DFT results

scheelite-type AgTcO4 [I41/a] was studied in r²SCAN, where its conventional cell volume equals 324.7 Å³ and its number of formula units Z equals 4.
Within r²SCAN+rVV10, Cs₂ZnSnO₄ [#82] is found to have a conventional cell volume of 306.4 Å³, a number of formula units Z of 2 and a volume per atom of 19.15 Å³.
Mn2HF [P-4m2] was studied in PBE, where its conventional cell volume equals 44.96 Å³, its number of atoms in the cell equals 4 and its volume per atom equals 11.24 Å³.
Within r²SCAN, Ca₃MnN₃ [#63] is found to have a conventional cell volume of 425.6 Å³, a number of formula units Z of 4 and a volume per atom of 15.20 Å³.
Within r²SCAN, Be₂Ag₄SiGeSe₈ [#38] is found to have a conventional cell volume (32 atoms) of 727.0 Å³.
Within HSE06, cubic SrGeO₃ is found to have a conventional cell volume of 54.70 Å³ and a number of atoms in the cell of 5.
BaRhO₃ [#194] was studied in r²SCAN, where its conventional cell volume (Z = 2) equals 142.8 Å³ and its volume per atom equals 14.28 Å³.
Within optB88-vdW, rhombohedral Sb₂Se₃ is found to have a conventional cell volume (hexagonal axes) of 426.5 Å³ and a number of atoms in the cell of 15.
CuBe2GaSe4 [I-42m] was studied in r²SCAN, where its conventional cell volume equals 310.6 Å³ and its number of formula units Z equals 2.
V₆SnSb [#200] was studied in PET-OMat-S (machine-learned potential), where its conventional cell volume (8 atoms) equals 121.2 Å³.
AuRhSe₂ [#166] was studied in r²SCAN, where its conventional cell volume (hexagonal axes, Z = 3) equals 263.8 Å³ and its volume per atom equals 21.98 Å³.
RhAgCu4 [P4/mmm] was studied in BEEF-vdW, where its conventional cell volume (6 atoms) equals 82.44 Å³ and its volume per atom equals 13.74 Å³.
Within PET-OMAD-S+D3(BJ) (machine-learned potential), SnS2 [P42/mnm] is found to have a conventional cell volume of 135.0 Å³, a number of atoms in the cell of 6 and a volume per atom of 22.50 Å³.
VW₃ [#225] was studied in r²SCAN, where its conventional cell volume (Z = 4) equals 243.5 Å³.
Ru6ZnSi [P4/mmm] was studied in HISS, where its conventional cell volume equals 103.9 Å³, its number of formula units Z equals 1 and its volume per atom equals 12.98 Å³.
corundum-type Ga₂O₃ was studied in GFN1-xTB (tight binding), where its conventional cell volume (hexagonal axes) equals 312.6 Å³ and its number of formula units Z equals 6.
Within PET-MAD-S 1.6 (machine-learned potential), Au4Si [Im-3m] is found to have a conventional cell volume (10 atoms) of 195.8 Å³.
Ce₃PI₃ [#214] was studied in r²SCAN, where its conventional cell volume (56 atoms) equals 1928 Å³ and its volume per atom equals 34.42 Å³.
Within r²SCAN, YMoB4 [Pbam] is found to have a conventional cell volume (Z = 4) of 253.9 Å³.
Within MACE-MPA-0 (machine-learned potential), SnCN₂ [#194] is found to have a conventional cell volume (8 atoms) of 133.9 Å³.
HgZn₇S₆Se₂ [#156] was studied in PET-OMAD-S (machine-learned potential), where its conventional cell volume equals 330.9 Å³, its number of formula units Z equals 1 and its volume per atom equals 20.68 Å³.
Y₂GaAg [#225] was studied in HSE06, where its conventional cell volume equals 378.9 Å³, its number of formula units Z equals 4 and its volume per atom equals 23.68 Å³.
Within PET-OMat-S (machine-learned potential), HgCd₃Se₂Te₂ [#35] is found to have a conventional cell volume (16 atoms) of 531.9 Å³.
Within r²SCAN, ZrMnO₄ [#14] is found to have a conventional cell volume (Z = 2) of 131.5 Å³ and a volume per atom of 10.96 Å³.
K₂NaAlP₂ [#72] was studied in r²SCANh, where its conventional cell volume (24 atoms) equals 602.9 Å³.
RuN₃O₃Br [#186] was studied in PET-MAD-S 1.6+D3(BJ) (machine-learned potential), where its conventional cell volume (Z = 2) equals 299.1 Å³ and its volume per atom equals 18.69 Å³.
Within PBEsol, CsCl-type LiAg [Pm-3m] is found to have a conventional cell volume (2 atoms) of 29.91 Å³.
Within rMS-RPBEl, ScAgSn₂ [#123] is found to have a conventional cell volume (Z = 1) of 86.32 Å³.
Ti₂NbCAs₂ [#156] was studied in SevenNet-l3i5 (machine-learned potential), where its conventional cell volume (6 atoms) equals 90.33 Å³.
Within PBE, C40 CrSi₂ [#180] is found to have a conventional cell volume (9 atoms) of 107.5 Å³.
Within PBEsol, HfIr₃ [#221] is found to have a conventional cell volume (4 atoms) of 60.40 Å³.
Within HSE06, Ni₃Au₃Ag₂ [#42] (remark: doubtful: the cell isn't fully relaxed) is found to have a conventional cell volume of 504.5 Å³ and a number of formula units Z of 4.